[r2SCAN] tetragonal ordered Hf0.5Zr0.5PdCuAl in P-4m2, tetragonal, substitutional Ga impurity at the Al site (Ga_Al) (site 1 of 2), 1 out of 8: substitution energy = 0.32 eV
[r2SCAN] Hg3CdSe4 in Pmn21: net magnetization = 0.00 μB per atom